At the r2SCAN+U+rVV10 level, KTiCl3 [P1] shows an elastic constant (C45) of 0.0 GPa, an elastic constant (C46) of -0.2 GPa and an elastic constant (C56) of 0.0 GPa. According to r2SCAN+rVV10, BiIn3Te4 [Immm] has an elastic constant (C11) of 80.3 GPa, an elastic constant (C12) of 36.4 GPa, an elastic constant (C13) of 32.2 GPa, an elastic constant (C22) of 74.4 GPa, an elastic constant (C23) of 28.0 GPa and an elastic constant (C33) of 74.7 GPa. According to DFT (r2SCAN), Y5PS4 [I4/m] has an elastic constant (C16) of 30.6 GPa. According to DFT (r2SCAN), IrZnB [P21/m] has an elastic constant (C44) of 83.2 GPa, an elastic constant (C55) of 118 GPa, an elastic constant (C66) of 91.4 GPa, an elastic constant (C15) of -19.9 GPa, an elastic constant (C25) of -7.3 GPa and an elastic constant (C35) of 8.9 GPa. According to DFT (r2SCAN), CaMnIrP2 [I-4m2] has an elastic constant (C11) of 221 GPa, an elastic constant (C12) of 55.5 GPa, an elastic constant (C13) of 65.7 GPa, an elastic constant (C33) of 172 GPa, an elastic constant (C44) of 77.2 GPa and an elastic constant (C66) of 42.0 GPa. At the DFT (r2SCAN) level, PdSc6S4 [Cmcm] shows an elastic constant (C44) of 45.2 GPa, an elastic constant (C55) of 52.9 GPa and an elastic constant (C66) of 76.9 GPa. At the DFT (r2SCAN) level, Sc4SbS2 [Cmcm] shows an elastic constant (C11) of 161 GPa, an elastic constant (C12) of 64.9 GPa, an elastic constant (C13) of 54.1 GPa, an elastic constant (C22) of 125 GPa, an elastic constant (C23) of 75.5 GPa and an elastic constant (C33) of 149 GPa. According to DFT (r2SCAN), ScNb5C6 [C2/m] has an elastic constant (C46) of 31.1 GPa. At the DFT (r2SCAN) level, La6RhO12 [R-3] shows an elastic constant (C15) of -1.9 GPa. At the r2SCAN+rVV10 level, triclinic IrTe2 shows an elastic constant (C24) of -11.8 GPa, an elastic constant (C25) of -0.6 GPa, an elastic constant (C26) of -1.2 GPa, an elastic constant (C34) of -25.0 GPa, an elastic constant (C35) of -2.1 GPa and an elastic constant (C36) of -1.0 GPa. At the DFT (r2SCAN) level, Sr2Pt7O18 [P-1] shows an elastic constant (C44) of 84.3 GPa, an elastic constant (C55) of 68.9 GPa, an elastic constant (C66) of 77.4 GPa, an elastic constant (C14) of 11.0 GPa, an elastic constant (C15) of -26.9 GPa and an elastic constant (C16) of -5.7 GPa. At the DFT (r2SCAN) level, BaMg3Ag [P21/m] shows an elastic constant (C44) of 9.3 GPa, an elastic constant (C55) of 19.9 GPa, an elastic constant (C66) of 4.0 GPa, an elastic constant (C15) of -1.7 GPa, an elastic constant (C25) of -5.5 GPa and an elastic constant (C35) of 2.6 GPa.